Calculated properties

Formula & Symmetry & Functional & Maximum DMFT instantaneous local moment √⟨m_z²⟩ [Bohr magnetons] & Largest long-lived local moment of the paramagnet along a single axis from dynamical mean-field theory [Bohr magnetons] & DMFT gap in the paramagnetic phase [eV] \\
\hline
Li$_{2}$MnO$_{2}$ & P$\bar{3}$m1 & PBEsol+DMFT at 600 K, paramagnetic & 4.86 & 4.85 & 4.8 \\